Computed values

V3Al2C(100) surface (space group P4132, no. 213), VC-terminated, with Al beneath by DFT (r2SCAN) -> E_vac − EF 4.1 eV
Mg2NiIn8(001) surface (space group P4/mmm, no. 123), spin polarization neglected by DFT (r2SCAN) -> E_vac − EF 4.1 eV
IrSiS(001) surface (space group P21/c, no. 14) by DFT (r2SCAN) -> E_vac − EF 5.3 eV
A15 Mo3Ge(210) surface by DFT (r2SCAN) -> E_vac − EF 4.4 eV
La2NiS(001) surface (space group Cmcm, no. 63), thickness t = 6.2 Å by DFT (r2SCAN) -> E_vac − EF 2.8 eV
GaAl2C (space group P63/mmc), (10-11) surface, ending in Al over C by DFT (r2SCAN) -> E_vac − EF 3.9 eV
Pd5Te (space group C2/m), (001) surface, ending in Te over Pd by DFT (r2SCAN) -> E_vac − EF 4.7 eV
Ir3B2 (space group Fdd2), (010) surface, 9.0 Å film by hybrid DFT (HSE06) -> E_vac − EF 5.2 eV
Ba2AgAuP2 (space group P-6m2), (10-11) surface, ending in Ba over Au by r2SCAN+rVV10 -> E_vac − EF 1.9 eV
Fe6SiB2 (space group Immm), (111) surface by DFT (r2SCAN) -> E_vac − EF 4.9 eV
SrAu3Sn3(001) surface (space group Pmmn, no. 59), thickness t = 9.5 Å by DFT (r2SCAN) -> E_vac − EF 4.4 eV
HfAu2 (space group I4/mmm), (110) surface by DFT (r2SCAN) -> E_vac − EF 4.5 eV
Rh3Pd(100) surface (space group I4/mmm, no. 139), thickness t = 5.7 Å by DFT (r2SCAN) -> E_vac − EF 5.0 eV
Ti4SiN2(130) surface (space group Cmcm, no. 63) by DFT (r2SCAN) -> E_vac − EF 3.8 eV
YMgCu2(10-10) surface (space group P63/mmc, no. 194), YCu2-terminated, with YCu2 beneath by DFT (r2SCAN) -> E_vac − EF 3.4 eV
Y2Cr2C3(201) surface (space group C2/m, no. 12) by DFT (r2SCAN) -> E_vac − EF 3.2 eV
ZrCrSi(112) surface (space group Pnma, no. 62) by DFT (r2SCAN) -> E_vac − EF 4.2 eV
CaZn2Si2(100) surface (space group I4/mmm, no. 139), thickness t = 6.3 Å by r2SCAN+D3(BJ)-ATM -> E_vac − EF 4.1 eV
MgTi6Ru7(21-34) surface (space group R-3, no. 148) by DFT (r2SCAN) -> E_vac − EF 3.8 eV
B2 ScAl(210) surface by DFT (r2SCAN) -> E_vac − EF 3.7 eV
double perovskite Ba2LuIrO6(100) surface, O-terminated, with 2 Ba beneath by DFT (r2SCAN) -> E_vac − EF 2.5 eV
Pr3AsSe2(105) surface (space group Immm, no. 71) by DFT (r2SCAN) -> E_vac − EF 2.5 eV
RhSn4 (space group I41/acd), (110) surface, 8.9 Å film by DFT (PBEsol) -> E_vac − EF 4.3 eV
antiperovskite Mn3PdN(111) surface, terminated by half a layer of N, with Mn3Pd beneath by DFT (r2SCAN) -> E_vac − EF 4.8 eV
TbCu4Al8(110) surface (space group I4/mmm, no. 139), TbCu2-terminated, with 2 Al beneath by DFT (r2SCAN) -> E_vac − EF 3.4 eV
MnFe(102) surface (space group Pnma, no. 62), spin polarization neglected by DFT (PBEsol) -> E_vac − EF 4.8 eV
PdAu3Cu2In3 (space group P-62m), (10-10) surface, 6.6 Å film by DFT (PBEsol) -> E_vac − EF 4.8 eV
Nb3W2Mo2(10-11) surface (space group R-3m, no. 166), thickness t = 7.7 Å by hybrid DFT (HSE06) -> E_vac − EF 4.1 eV
RhPt2Zn, (100) thin film, t_film ≈ 8 Å, surface ∥ parent {110}_tet, Ir replacing the outermost Pt by hybrid DFT (HSE06) -> E_vac − EF 5.2 eV
Zr3Zn3C(100) surface (space group Fd-3m, no. 227), Zr-terminated, with 2 Zn beneath by DFT (r2SCAN) -> E_vac − EF 3.9 eV
La2NiGa6(311) surface (space group Fm-3m, no. 225), thickness t = 10.6 Å by DFT (LDA) -> E_vac − EF 3.9 eV
CaIr2SiAs (space group P4/nmm), (112) surface by DFT (r2SCAN) -> E_vac − EF 4.2 eV